First-principles data

[r²SCAN] Y8GeP3S4 (R-3m): mean Bader charge (Y) = 1.80 e, mean Bader charge (Ge) = -2.09 e, mean Bader charge (P) = -2.00 e, mean Bader charge (S) = -1.58 e
[r²SCAN] AgIn4 (I4/m): mean Bader charge (Ag) = -0.23 e, mean Bader charge (In) = 0.06 e
[r²SCAN] perovskite YRuO₃: mean Bader charge (Y) = 2.23 e, mean Bader charge (Ru) = 1.45 e, mean Bader charge (O) = -1.23 e
[r²SCAN] Rh₅Zn₄Sn (P4/mmm): mean Bader charge (Rh) = -0.54 e, mean Bader charge (Zn) = 0.46 e, mean Bader charge (Sn) = 0.84 e
[r²SCAN] Hf2Au3 (I4/mmm): mean Bader charge (Hf) = 1.77 e, mean Bader charge (Au) = -1.18 e
[r2SCAN+rVV10] HI8 (P-1): mean Bader charge (H) = 0.11 e, mean Bader charge (I) = -0.01 e
[r²SCAN] Fe₂Pd₅Cu (I4/mmm): mean Bader charge (Fe) = 0.82 e, mean Bader charge (Pd) = -0.35 e, mean Bader charge (Cu) = 0.13 e
[r²SCAN] Zr₄CBi₂N (P3̄m1): mean Bader charge (Zr) = 1.56 e, mean Bader charge (C) = -2.24 e, mean Bader charge (Bi) = -1.00 e, mean Bader charge (N) = -1.98 e
[r²SCAN] V₂CrPd (P4/mmm): mean Bader charge (V) = 0.73 e, mean Bader charge (Cr) = -0.34 e, mean Bader charge (Pd) = -1.12 e
[r²SCAN] Ca3Ag2InAl6 (R-3m): mean Bader charge (Ca) = 1.32 e, mean Bader charge (Ag) = -1.45 e, mean Bader charge (In) = -1.13 e, mean Bader charge (Al) = 0.01 e
[r²SCAN] Ca₂Zn₃Ge (Fmmm): mean Bader charge (Ca) = 1.37 e, mean Bader charge (Zn) = -0.50 e, mean Bader charge (Ge) = -1.23 e
[r²SCAN] Mg₄GaSn (C2/m): mean Bader charge (Mg) = 1.27 e, mean Bader charge (Ga) = -2.40 e, mean Bader charge (Sn) = -2.67 e
[r²SCAN] Sr₂AgZn₄Si₃ (P4̄m2): mean Bader charge (Sr) = 1.37 e, mean Bader charge (Ag) = -0.45 e, mean Bader charge (Zn) = 0.00 e, mean Bader charge (Si) = -0.76 e
[r²SCAN] LaIr (Pnma): mean Bader charge (La) = 1.40 e, mean Bader charge (Ir) = -1.40 e
[r²SCAN] Zr3Ni2 (Immm): mean Bader charge (Zr) = 1.08 e, mean Bader charge (Ni) = -1.62 e
[r2SCAN+rVV10] NbOI2 (C2): mean Bader charge (Nb) = 1.96 e, mean Bader charge (O) = -1.14 e, mean Bader charge (I) = -0.41 e